DFT results

We ran HSE06 hybrid DFT on zinc-blende magnesium telluride and found that its unit-cell volume is 270.0 Å³ and its number of atoms in the cell is 8.
We ran optB88-vdW on TlMgBiI₆ (space group P312) and found that its unit-cell volume (9 atoms) is 376.7 Å³.
When Nb₈Pt (space group Fmmm) is calculated with HSE06 hybrid DFT, the unit-cell volume (36 atoms) is 624.7 Å³.
When HfZrW2C4 (space group C2/m) is calculated with PET-MAD-S 1.6 (machine-learned potential), the unit-cell volume (16 atoms) is 182.2 Å³.
We ran HSE06+D3(BJ) on C₁₂H₁₆Cl₂AuN₄O₈ (space group P1̄) and found that its unit-cell volume (Z = 1) is 430.3 Å³.
When MgCd3SeTe3 (space group Amm2) is calculated with WC, the unit-cell volume is 522.6 Å³ and the number of formula units Z is 2.
When TiCu₂Si (space group F4̄3m) is calculated with HSE06 hybrid DFT, the unit-cell volume (16 atoms) is 210.2 Å³.
We ran r2SCAN meta-GGA on La2CoCuZn (space group P21/m) and found that its unit-cell volume is 216.5 Å³, its number of atoms in the cell is 10 and its volume per atom is 21.65 Å³.
When La₆Ge₂PSe₃ (space group C2/m) is calculated with r2SCAN+rVV10, the unit-cell volume is 699.1 Å³ and the number of formula units Z is 2.
When full-Heusler Co₂HfSn is calculated with r2SCAN meta-GGA, the unit-cell volume is 240.2 Å³ and the number of formula units Z is 4.
We ran vdW-DF3-opt2 on ZrGeTe₄ (space group Cmc2₁) and found that its unit-cell volume is 703.9 Å³ and its number of atoms in the cell is 24.
We ran SevenNet-0 (machine-learned potential) on LiBa4Ta3O12 (space group Im-3m) and found that its unit-cell volume is 573.5 Å³ and its number of formula units Z is 2.
When YBiTe₃ (space group P3m1) is calculated with rev-vdW-DF2, the unit-cell volume is 174.2 Å³ and the number of formula units Z is 1.
We ran SevenNet-0 (machine-learned potential) on TaNbO₅ (space group Pmn2₁) and found that its unit-cell volume is 201.7 Å³, its number of atoms in the cell is 14 and its volume per atom is 14.41 Å³.
When RbLuAgTe₄ (space group P4/nmm) is calculated with r2SCAN+rVV10, the unit-cell volume (14 atoms) is 425.9 Å³ and the volume per atom is 30.42 Å³.
When CeIr₅ (space group P6/mmm) is calculated with DFT (PBE), the unit-cell volume is 106.0 Å³ and the number of atoms in the cell is 6.